First-principles data

compound & space group & system & functional & remark & result \\
\hline
Ca3Ag8Au & R3m & - & r²SCAN & - & CIELAB lightness L* 88; CIELAB a* (+ red, − green) -1; CIELAB b* (+ yellow, − blue) 11; CIELAB chroma 11 \\
C6H9KO8 & P21 & - & r²SCAN+rVV10 & - & 11 component of the elastic stiffness tensor in Voigt notation 55.6 GPa; 12 component of the elastic stiffness tensor in Voigt notation 21.5 GPa; 13 component of the elastic stiffness tensor in Voigt notation 26.5 GPa; 22 component of the elastic stiffness tensor in Voigt notation 45.6 GPa; 23 component of the elastic stiffness tensor in Voigt notation 32.6 GPa; 33 component of the elastic stiffness tensor in Voigt notation 37.6 GPa \\
SnBa2Te2S2 & P21/m, #11 & - & r²SCAN + SOC & The undoped crystal's own electrons and holes change the coefficient by 10 μV/K or more up to 10¹⁸ per cm³ at 900 K, and the second set's often at heavier doping and lower temperature too. Those values hang on the gap, and on giving electrons and holes the same relaxation time. r2SCAN usually makes a gap too narrow. HSE06 gives these bands a gap of 1.30 eV & intrinsic electrical conductivity in the most conductive direction divided by the relaxation time at 600 K 0.00092 ×10¹⁸ per Ω m s; intrinsic electrical conductivity in the most conductive direction divided by the relaxation time at 900 K 0.036 ×10¹⁸ per Ω m s; second-largest principal value of intrinsic σ/τ at 600 K 0.00045 ×10¹⁸ per Ω m s; second-largest principal value of intrinsic σ/τ at 900 K 0.015 ×10¹⁸ per Ω m s; undoped σ/τ along the least conducting axis at 600 K 0.00023 ×10¹⁸ per Ω m s; undoped σ/τ along the least conducting axis at 900 K 0.0081 ×10¹⁸ per Ω m s \\
ML Sb2Te3 supported on NiTe2 & - & - & r²SCAN+rVV10 & - & unrelaxed work of adhesion 0.316 J/m²; interlayer spacing at the contact 3.37 Å; contact work function 4.65 eV; ΔE_vac on adding the sheet -0.139 eV \\
ZnGaInO4 & P2/m, #10 & Zn vacancy defect adjacent to W incorporated on the In sublattice, chemically ordered alloy & PBE0 & W_In(+3) may not be converged & binding energy (energy cost of separating the pair) for W_In^{3+} + Vac_Zn^{-} → (W_In-Vac_Zn)^{2+} 1.65 eV; binding energy (energy cost of separating the pair) for W_In^{3+} + Vac_Zn^{2-} → (W_In-Vac_Zn)^{+} 2.40 eV \\
Cu2NdGe2 & I4/mmm, #139 & neutral Cu vacancy defect, copper-rich environment & r²SCAN & - & formation energy before relaxation 0.94 eV; net magnetic moment change without the 4f contribution 0.0 μ_B \\
Ta3AsSe3 & P63/m, #176 & - & r²SCAN & - & real part of the dielectric constant at a wavelength of 633 nm 6.9; imaginary part of the dielectric constant at a wavelength of 633 nm 14 \\
MnCuSrGe2 & F222, #22 & ordered I-4m2 structure & vdW-DF2 & - & magnetic moment 0.60 μB per atom \\